{"formula": "AlIn3N2PAs", "sg": "P1", "xc": "DFT-PBEsol", "lowest zone-centre optic mode frequency (negative when imaginary) [cm-1]": 75.27}
{"formula": "Cu3InAl2", "sg": "P4/mmm", "xc": "DFT-PBEsol", "lowest zone-centre optic mode frequency (negative when imaginary) [cm-1]": 69.56}